Task: estimate the r2SCAN+rVV10 result for silica [C2/m, no. 12].
Answer: unit cell volume 1345 Å³, number of formula units Z 24 and volume per atom 18.68 Å³

Q: What does DFT (r2SCAN) give for LiVB₄ [P6/mmm, no. 191]?
A: The unit cell volume (6 atoms) is 50.70 Å³ and the volume per atom is 8.450 Å³.